Q: What does r2SCAN+rVV10 give for P-4m2 AlInP2(100) [zincblende (110)] on F-43m GaAs(110)?
A: The interface separation energy is 1.97 J/m², the minimum distance across the interface d_min is 2.36 Å and the interface dipole Δ is 0.0432 eV.

Q: What does r2SCAN+rVV10 give for Sb₂Te(0001) deposited on InAs(111)A (remark: this method failed a lab check: work of separation)?
A: The interface separation energy is 0.50 J/m².

Q: What does r2SCAN+rVV10 give for tetragonal ZrO₂(100) deposited on CuAlS₂(110)?
A: The interface separation energy is 1.76 J/m², the minimum distance across the interface d_min is 1.83 Å and the interface dipole Δ is -2.94 eV.

Q: What does r2SCAN+rVV10 give for InAs(110) deposited on AgAlTe₂(110), fit 2?
A: The interface separation work (W_sep) is 0.48 J/m², the closest atomic contact across the interface is 2.45 Å and the interface dipole Δ is -0.03 eV.

Q: What does r2SCAN+rVV10 give for YH₂(110) deposited on TaN(101̄0) [P6̄m2]?
A: The interface separation energy is 1.91 J/m², the minimum distance across the interface d_min is 2.35 Å and the junction contact potential is -3.72 eV.

Q: What does r2SCAN+rVV10 give for CsF(110) deposited on SrN₆(011), fit 3?
A: The interface separation energy is 0.509 J/m², the minimum distance across the interface d_min is 2.45 Å and the interface dipole Δ is -3.51 eV.

Q: What does r2SCAN+rVV10 give for Zr₃O(101̄1) deposited on Zr₃Te(100)?
A: The interface separation energy is 3.25 J/m², the minimum distance across the interface d_min is 2.20 Å and the junction contact potential is -0.07 eV.

Task: estimate the r2SCAN+rVV10 result for Mo(110) deposited on Sr₂TiO₄(001) (K2NiF4 type) (remark: this method failed a lab check: a work of adhesion's change between two substrates).
Answer: work of interfacial separation per unit area 1.25 J/m², W_ad (capped at 2γ_metal) 1.25 J/m² and contact angle (CA) 129 °

Task: estimate the r2SCAN+rVV10 result for BeS(110) deposited on K₂Te(110).
Answer: interface separation energy 0.482 J/m², minimum distance across the interface d_min 2.52 Å and interface dipole Δ 1.47 eV

Q: What does r2SCAN+rVV10 give for Sn(110) deposited on Ni₃Sn₄(201̄), fit 4?
A: The interface separation energy is 1.99 J/m², the minimum distance across the interface d_min is 2.50 Å and the junction contact potential is 0.107 eV.

Task: estimate the r2SCAN+rVV10 result for LaScO₃(001) deposited on PbS(110).
Answer: interface separation energy 1.08 J/m², minimum distance across the interface d_min 2.29 Å and interface dipole Δ -0.426 eV

Task: estimate the r2SCAN+rVV10 result for Gd₂BiO₂(101) deposited on ZrH₂(101).
Answer: interface separation energy 1.12 J/m², minimum distance across the interface d_min 2.11 Å and junction contact potential -0.37 eV

Task: estimate the r2SCAN+rVV10 result for Fm-3m Cs2PtCl6(110) on P21/m HfSe3(10-1).
Answer: interface separation energy 0.28 J/m², minimum distance across the interface d_min 2.83 Å and interface dipole Δ -0.25 eV

Q: What does r2SCAN+rVV10 give for RbGeI₃(110) deposited on HgCdTe₂(100) [zincblende (110)]?
A: The interface separation energy is 0.312 J/m², the minimum distance across the interface d_min is 2.71 Å and the interface dipole Δ is 0.495 eV.

Q: What does r2SCAN+rVV10 give for MgCu₂(110) deposited on Al(111), fit 3?
A: The interface separation energy is 2.72 J/m², the minimum distance across the interface d_min is 2.35 Å and the junction contact potential is 0.0817 eV.

Task: estimate the r2SCAN+rVV10 result for Zr(0001) deposited on ZrIr₃(111).
Answer: interface separation energy 5.35 J/m², minimum distance across the interface d_min 2.67 Å and junction contact potential -0.400 eV

Q: What does r2SCAN+rVV10 give for InGaSb₂(112) [zincblende (110)] deposited on Y₂O₃(110)?
A: The interface separation energy is 0.532 J/m², the minimum distance across the interface d_min is 1.87 Å and the interface dipole Δ is 1.41 eV.

Task: estimate the r2SCAN+rVV10 result for LuIr₂(111) deposited on TaAs₂(101̄).
Answer: interface separation energy 2.82 J/m², minimum distance across the interface d_min 2.44 Å and junction contact potential -1.18 eV

Task: estimate the r2SCAN+rVV10 result for Ag(111) deposited on orthorhombic BiVO₄(001) (remark: this method failed a lab check: work of separation).
Answer: interface separation energy 0.687 J/m²

Q: What does r2SCAN+rVV10 give for LaTe(100) deposited on SrSn(111)?
A: The interface separation energy is 0.87 J/m², the minimum distance across the interface d_min is 3.17 Å and the junction contact potential is -0.72 eV.

Task: estimate the r2SCAN+rVV10 result for Hf(0001) deposited on hexagonal MoTe₂(0001) (remark: this method failed a lab check: work of separation).
Answer: interface separation energy 1.52 J/m²

Q: What does r2SCAN+rVV10 give for MgSb₂O₆(001) deposited on LaNbO₄(110)?
A: The interface separation energy is 1.43 J/m², the minimum distance across the interface d_min is 1.94 Å and the interface dipole Δ is 2.26 eV.

Q: What does r2SCAN+rVV10 give for P-421m BaS3(101) on Immm Sr2PdO3(001)?
A: The interface separation energy is 0.585 J/m², the minimum distance across the interface d_min is 2.55 Å and the interface dipole Δ is 0.762 eV.

Task: estimate the r2SCAN+rVV10 result for Y₃Ge₄(001) deposited on SrMg₂As₂(0001) (remark: this method failed a lab check: work of separation).
Answer: interface separation energy 1.21 J/m²